Calculated properties

We ran HSE06 on the Zn-on-Al or Zn-on-Ga substitutional defect at the interface of Al0.25Ga0.75As on (001) GaAs (sheet concentration of 1.56×10¹⁴ atoms/cm²) and found that its interface segregation energy with respect to a bulk-like site in GaAs is 0.02 eV, its interface segregation energy with respect to a bulk-like site in Al0.25Ga0.75As is -0.04 eV and its site-energy difference ΔE (Al0.25Ga0.75As interior − GaAs interior) is 0.06 eV.
When Mg substituting for Ga at the Pt(110)/β-Ga2O3(100) interface (sheet concentration of 0.94×10¹⁴ atoms/cm²) is calculated with r2SCAN (remark: the reference site may not be converged; an idealized interface; this method failed its lab check on Si and Ge), the ΔE_seg (bulk β-Ga2O3 → interface) is -0.88 eV.
When SiO2/Si(001):Ga_Si, interface site, rough model (sheet concentration of 1.69×10¹⁴ atoms/cm²) is calculated with r2SCAN (remark: an idealized interface; this method failed its lab check), the E_seg (from bulk Si) is -0.16 eV.
When the Ge/Si(111) heterostructure with an interfacial Ge or Si atom replaced by Sb (sheet concentration of 1.95×10¹⁴ atoms/cm²) is calculated with r2SCAN, the E_seg (from bulk Si) is 0.03 eV, the E_seg (from bulk Ge) is -0.24 eV and the solute energy difference (germanium interior minus silicon interior) is 0.27 eV.
We ran r2SCAN on Ge on (001)-oriented Si0.25Ge0.75 with In occupying Ge or Si lattice sites at the interface (sheet concentration of 1.59×10¹⁴ atoms/cm²) (remark: the alloy is an ordered stand-in) and found that its interface segregation energy with respect to a bulk-like site in Si0.25Ge0.75 is -0.11 eV, its E_seg (from bulk Ge) is 0.02 eV and its dopant energy in bulk Ge relative to bulk Si0.25Ge0.75 is -0.13 eV.
We ran r2SCAN on the Mg-on-Al or Mg-on-Ga substitutional defect at the interface of Al0.25Ga0.75As on (001) GaAs (sheet concentration of 1.56×10¹⁴ atoms/cm²) and found that its interface segregation energy with respect to a bulk-like site in GaAs is 0.00 eV, its interface segregation energy with respect to a bulk-like site in Al0.25Ga0.75As is -0.02 eV and its site-energy difference ΔE (Al0.25Ga0.75As interior − GaAs interior) is 0.02 eV.
We ran r2SCAN on interfacial N occupying an Ge-or-Si site in the Ti5Si3(0001)/Si0.5Ge0.5(111) contact (sheet concentration of 1.88×10¹⁴ atoms/cm²) (remark: another sort of site lies lower; the contact is strongly strained; the reference site may not be converged; a lone dopant may differ; an idealized interface; this method failed its lab check) and found that its interface segregation energy with respect to a bulk-like site in Si0.5Ge0.5 is -4.25 eV, its interface segregation energy with respect to a bulk-like site in Ti5Si3 is -3.46 eV and its site-energy difference ΔE (Ti5Si3 interior − Si0.5Ge0.5 interior) is -0.79 eV.